When orthorhombic Bi2 Te1 Zr3 (Cmcm, No. 63) is calculated with r2SCAN, the maximum ρλ over the transport axes is 101 ×10⁻¹⁶ Ω m².

When tetragonal Al1 Ir1 Sr1 (P4/nmm, No. 129) is calculated with r2SCAN, the maximum ρλ over the transport axes is 65.7 ×10⁻¹⁶ Ω m².

When tetragonal Hf3 Ir12 Sc1 (P4/mmm, No. 123) is calculated with r2SCAN, the maximum ρλ over the transport axes is 9.85 ×10⁻¹⁶ Ω m².

When orthorhombic Cu1 Ga4 Rh1 Sc2 (Amm2, No. 38) is calculated with r2SCAN, the maximum ρλ over the transport axes is 23.7 ×10⁻¹⁶ Ω m².

When BaAg3Au2 (P6/mmm) is calculated with r2SCAN, the maximum ρλ over the transport axes is 21.2 ×10⁻¹⁶ Ω m².

We ran r2SCAN on monoclinic Al1 Ga5 Zn6 (C2/m, No. 12) and found that its maximum ρλ over the transport axes is 13.4 ×10⁻¹⁶ Ω m².

When trigonal Cu1 Mn1 Sb2 (P-3m1, No. 164) is calculated with r2SCAN, the maximum ρλ over the transport axes is 19.8 ×10⁻¹⁶ Ω m².

We ran r2SCAN on tetragonal B2 Co1 Fe2 (P4/mbm, No. 127) and found that its maximum ρλ over the transport axes is 12.6 ×10⁻¹⁶ Ω m² and its charge-current spin polarization Pj is 54 %.

We ran r2SCAN on orthorhombic N2 Nb1 Zr1 (Pbcm, No. 57) and found that its maximum ρλ over the transport axes is 55.5 ×10⁻¹⁶ Ω m².

When Sc4Ir2Cu (R-3m) is calculated with r2SCAN, the maximum ρλ over the transport axes is 14.6 ×10⁻¹⁶ Ω m².

We ran r²SCAN+rVV10 on monoclinic Co2 Ir1 Nb4 Se12 (C2/m, No. 12) and found that its maximum ρλ over the transport axes is 869 ×10⁻¹⁶ Ω m².

When tetragonal La2 Ni4 P3 (I-4m2, No. 119) is calculated with r2SCAN, the maximum ρλ over the transport axes is 101 ×10⁻¹⁶ Ω m².

We ran r2SCAN on rhombohedral Ag1 Au4 In1 Mg2 (R-3m, No. 166) and found that its maximum ρλ over the transport axes is 13.1 ×10⁻¹⁶ Ω m².

We ran r2SCAN on orthorhombic Al5 Cu1 Ir1 La1 (Imm2, No. 44) and found that its maximum ρλ over the transport axes is 21.9 ×10⁻¹⁶ Ω m².

When tetragonal Ca2 Ir3 Mn1 Si4 (P-4m2, No. 115) is calculated with r2SCAN, the maximum ρλ over the transport axes is 83.4 ×10⁻¹⁶ Ω m².

When tetragonal Ga3 Ge1 Rh4 Y2 (P-4m2, No. 115) is calculated with r2SCAN, the maximum ρλ over the transport axes is 29.6 ×10⁻¹⁶ Ω m².